Simulation summary

r2SCAN+rVV10 predicts that SnMnCs₂Te₄ [No. 70] (300 K) has a frequency below which heat is carried in 100 nm grains (50%) of 30 cm-1 and a frequency below which heat is carried in 100 nm grains (90%) of 180 cm-1.

r2SCAN+U predicts that Mn₃Cu₂O₈ [No. 12] (300 K) has a frequency below which heat is carried in 100 nm grains (50%) of 103 cm-1 and a frequency below which heat is carried in 100 nm grains (90%) of 286 cm-1.

r²SCAN gives tricalcium silicate [No. 186] (600 K) a frequency below which heat is carried in 100 nm grains (50%) of 91 cm-1 and a frequency below which heat is carried in 100 nm grains (90%) of 398 cm-1.

r²SCAN predicts that Zn₂CuCa₂P₃ [No. 194] (300 K) has a frequency below which heat is carried in 100 nm grains (50%) of 83 cm-1 and a frequency below which heat is carried in 100 nm grains (90%) of 149 cm-1.

r2SCAN+rVV10 predicts that alpha-magnesium antimonide (300 K) has a frequency below which heat is carried in 100 nm grains (50%) of 57 cm-1 and a frequency below which heat is carried in 100 nm grains (90%) of 181 cm-1.

r2SCAN+rVV10 gives PdPS [Pbcn] (at 600 K) a frequency below which heat is carried in 100 nm grains (50%) of 72 cm-1 and a frequency below which heat is carried in 100 nm grains (90%) of 151 cm-1.

r2SCAN+rVV10 predicts that Pd₂MnO₆ [No. 162] (600 K) has a frequency below which heat is carried in 100 nm grains (50%) of 139 cm-1 and a frequency below which heat is carried in 100 nm grains (90%) of 277 cm-1.

r2SCAN+U gives MoNb₂Ba₃O₉ [No. 164] (600 K) a frequency below which heat is carried in 100 nm grains (50%) of 109 cm-1 and a frequency below which heat is carried in 100 nm grains (90%) of 320 cm-1.

r2SCAN+U gives MoPO₄ [No. 63] (600 K) a frequency below which heat is carried in 100 nm grains (50%) of 105 cm-1 and a frequency below which heat is carried in 100 nm grains (90%) of 242 cm-1.

r²SCAN gives gamma-tin nitride (600 K) a frequency below which heat is carried in 100 nm grains (50%) of 92 cm-1 and a frequency below which heat is carried in 100 nm grains (90%) of 232 cm-1.

r²SCAN predicts that PdCa₂O₄ [No. 55] (600 K) has a frequency below which heat is carried in 100 nm grains (50%) of 133 cm-1 and a frequency below which heat is carried in 100 nm grains (90%) of 344 cm-1.

r2SCAN+rVV10 gives PbFCl-type barium fluoroiodide (300 K) a frequency below which heat is carried in 100 nm grains (50%) of 60 cm-1 and a frequency below which heat is carried in 100 nm grains (90%) of 95 cm-1.

r²SCAN gives MgZn2N2 [P-3m1] (at 300 K) a frequency below which heat is carried in 100 nm grains (50%) of 96 cm-1 and a frequency below which heat is carried in 100 nm grains (90%) of 305 cm-1.

r²SCAN gives ULu₆O₁₂ [No. 148] (300 K) a frequency below which heat is carried in 100 nm grains (50%) of 57 cm-1 and a frequency below which heat is carried in 100 nm grains (90%) of 225 cm-1.

r²SCAN gives Ga₂Mg₂CaN₄ [No. 8] (600 K) a frequency below which heat is carried in 100 nm grains (50%) of 100 cm-1 and a frequency below which heat is carried in 100 nm grains (90%) of 310 cm-1.

r2SCAN+rVV10 predicts that ordered CaSe₀.₇₅S₀.₂₅ [No. 123] (300 K) has a frequency below which heat is carried in 100 nm grains (50%) of 99 cm-1 and a frequency below which heat is carried in 100 nm grains (90%) of 156 cm-1.

r²SCAN gives CaRuO4 [P-1] (at 600 K) a frequency below which heat is carried in 100 nm grains (50%) of 75 cm-1 and a frequency below which heat is carried in 100 nm grains (90%) of 298 cm-1.

r²SCAN predicts that K₆Si₂O₇ [No. 14] (300 K) has a frequency below which heat is carried in 100 nm grains (50%) of 56 cm-1 and a frequency below which heat is carried in 100 nm grains (90%) of 223 cm-1.

r²SCAN gives GaMgF₅ [No. 20] (600 K) a frequency below which heat is carried in 100 nm grains (50%) of 74 cm-1 and a frequency below which heat is carried in 100 nm grains (90%) of 255 cm-1.

r²SCAN predicts that Gd₂GeB₂O₈ [No. 60] (600 K) has a frequency below which heat is carried in 100 nm grains (50%) of 75 cm-1 and a frequency below which heat is carried in 100 nm grains (90%) of 493 cm-1.

r2SCAN+rVV10 gives Pd₃P₂Se₆S₂ [No. 164] (300 K) a frequency below which heat is carried in 100 nm grains (50%) of 30 cm-1 and a frequency below which heat is carried in 100 nm grains (90%) of 103 cm-1.

r2SCAN+rVV10 gives SnP₂Se₆ [No. 146] (300 K) a frequency below which heat is carried in 100 nm grains (50%) of 37 cm-1 and a frequency below which heat is carried in 100 nm grains (90%) of 104 cm-1.

r²SCAN predicts that ZnP₂S₆ [No. 15] (300 K) has a frequency below which heat is carried in 100 nm grains (50%) of 48 cm-1 and a frequency below which heat is carried in 100 nm grains (90%) of 195 cm-1.

r2SCAN+U predicts that SrMgVF6 [P-31c] (at 600 K) has a frequency below which heat is carried in 100 nm grains (50%) of 58 cm-1 and a frequency below which heat is carried in 100 nm grains (90%) of 166 cm-1.

r²SCAN predicts that MgSO4 [Pnma] (at 600 K) has a frequency below which heat is carried in 100 nm grains (50%) of 80 cm-1 and a frequency below which heat is carried in 100 nm grains (90%) of 240 cm-1.

r2SCAN+U gives MgV4O10 [Amm2] (at 300 K) a frequency below which heat is carried in 100 nm grains (50%) of 93 cm-1 and a frequency below which heat is carried in 100 nm grains (90%) of 480 cm-1.

r2SCAN+U gives RuFeBa₂O₆ [No. 225] (600 K) a frequency below which heat is carried in 100 nm grains (50%) of 95 cm-1 and a frequency below which heat is carried in 100 nm grains (90%) of 283 cm-1.

r²SCAN gives BaCuSi2P3 [P21/m] (at 300 K) a frequency below which heat is carried in 100 nm grains (50%) of 64 cm-1 and a frequency below which heat is carried in 100 nm grains (90%) of 225 cm-1.

r²SCAN predicts that TbMoO4Cl [C2/m] (at 300 K) has a frequency below which heat is carried in 100 nm grains (50%) of 50 cm-1 and a frequency below which heat is carried in 100 nm grains (90%) of 223 cm-1.

r²SCAN predicts that half-Heusler BiNiHo (600 K) has a frequency below which heat is carried in 100 nm grains (50%) of 73 cm-1 and a frequency below which heat is carried in 100 nm grains (90%) of 120 cm-1.

r2SCAN+rVV10 predicts that In₂GeSe [No. 122] (300 K) has a frequency below which heat is carried in 100 nm grains (50%) of 45 cm-1 and a frequency below which heat is carried in 100 nm grains (90%) of 100 cm-1.

r2SCAN+U gives FeZr3F15 [R-3c] (at 600 K) a frequency below which heat is carried in 100 nm grains (50%) of 74 cm-1 and a frequency below which heat is carried in 100 nm grains (90%) of 241 cm-1.